- YAuOTe (P4/nmm): r²SCAN formation energy per atom -1.93 eV/atom
- cubic Ga$_{3}$Y (Pm$\bar{3}$m): r²SCAN formation energy per atom -0.54 eV/atom
- HfPdZn4 (P4/mmm): PET-MAD-S 1.6 (machine-learned potential) formation energy per atom -0.30 eV/atom
- tetragonal PbCaTe$_{2}$ (P4/mmm): RPA@r2SCAN formation energy per atom -1.16 eV/atom
- monoclinic Au$_{2}$Ag$_{2}$Pt (Cm): PET-OMAD-S (machine-learned potential) formation energy per atom 0.00 eV/atom
- RbKNa2MgZn3P4 (Cm): PET-OMAD-S (machine-learned potential) formation energy per atom -0.45 eV/atom
- rhombohedral MoO$_{2}$H (R3m): r2SCAN+U formation energy per atom -1.62 eV/atom
- triclinic Pr$_{3}$CBr$_{5}$ (P$\bar{1}$): r2SCAN+rVV10 formation energy per atom -1.81 eV/atom
- monoclinic AlS (aluminum monosulfide) (C2/m): r2SCAN+rVV10 formation energy per atom -0.95 eV/atom
- monoclinic Pu$_{2}$AgKCl$_{8}$ (P2/m): r2SCAN+rVV10 formation energy per atom -2.10 eV/atom
- cubic Co$_{2}$Y$_{2}$O$_{7}$ (Fd$\bar{3}$m): r²SCAN formation energy per atom -2.38 eV/atom
- monoclinic CdAuKS$_{2}$ (P2/c): AM05 (remark: doubtful: it includes the strain energy of another functional's geometry) formation energy per atom -0.64 eV/atom